Calculated properties

With r²SCAN+rVV10, we obtain for a film of rhombohedral PdCoO2 (0001) on cubic ZrO2 (111) (remark: this method failed a lab check: work of separation) a work of separation W_sep of 2.18 J/m2.
Calculations on Fm-3m LuN(100) on P3221 SiO2(01-11) with r²SCAN+rVV10 yield a work of separation W_sep of 1.69 J/m2, a shortest film–substrate distance of 1.71 Å and an interfacial dipole energy of -1.47 eV.
With r²SCAN+rVV10, we obtain for a film of rhombohedral Ba3Nb2O8 (01-12) on rhombohedral Cs2O (10-14), lattice match 2 a work of separation W_sep of 0.792 J/m2, a shortest film–substrate distance of 2.28 Å and an interfacial dipole energy of 0.969 eV.
With r²SCAN+rVV10, we obtain for a film of cubic HfIr3 (100) on tetragonal ZrO2 (001) (remark: this method failed a lab check: work of separation) a work of separation W_sep of 2.58 J/m2.
Calculations on a film of cubic SrMg (110) on cubic Y2O3 (110) with r²SCAN+rVV10 (remark: this method failed a lab check: work of separation) yield a work of separation W_sep of 1.13 J/m2.
Calculations on a film of cubic Gd2O3 (110) on cubic Pr2O3 (110) with r²SCAN+rVV10 yield a work of separation W_sep of 2.64 J/m2, a shortest film–substrate distance of 2.28 Å and an interfacial dipole energy of 0.55 eV.
With r²SCAN+rVV10, we obtain for Fm-3m Al(111) on P6/mmm SrAg5(0001) a work of separation W_sep of 2.15 J/m2, a shortest film–substrate distance of 2.71 Å and a CPD of -0.00434 eV.
With r²SCAN+rVV10, we obtain for a film of cubic SiGe (110) on cubic Si (110), lattice match 2 an ideal work of separation of 2.71 J/m2, a shortest cross-interface distance d_min of 2.36 Å and a dipole at the interface of -0.04 eV.
Calculations on I4/mmm Mn2Au(001) on P213 RuGe(100) with r²SCAN+rVV10 (remark: this method failed a lab check: work of separation) yield a work of separation W_sep of 3.66 J/m2.
Calculations on a film of tetragonal Hf2Ge (112) on cubic HoHg (111) with r²SCAN+rVV10 yield a work of separation W_sep of 3.04 J/m2, a shortest film–substrate distance of 2.76 Å and a CPD of 0.923 eV.
Calculations on a film of cubic LaTe (100) on cubic HfRu (100) with r²SCAN+rVV10 yield a work of separation W_sep of 2.80 J/m2, a shortest film–substrate distance of 2.95 Å and a CPD of -1.14 eV.
With r²SCAN+rVV10, we obtain for a film of tetragonal Mo5Si3 (110) on rhombohedral MgAl2Se4 (0001) (remark: this method failed a lab check: work of separation) a work of separation W_sep of 0.62 J/m2.